Calculated properties

With r2SCAN+rVV10 with HSE06 band edges, we obtain for a bilayer with HfSe3 on top of ZrSSe an electron barrier from the lower sheet into the upper of 0.274 eV.
With r2SCAN+rVV10 with HSE06 band edges, we obtain for a bilayer with PtSeTe on top of W0.5Mo0.5Se2 an electron barrier from the lower sheet into the upper of -0.0886 eV.
Calculations on a bilayer with MoSe2 on top of MoSSe with r2SCAN+rVV10 with HSE06 band edges yield an electron barrier from the lower sheet into the upper of -0.176 eV.
Calculations on a bilayer with LaOBr on top of SnS2 with r2SCAN+rVV10 with HSE06 band edges yield an electron barrier from the lower sheet into the upper of 2.56 eV.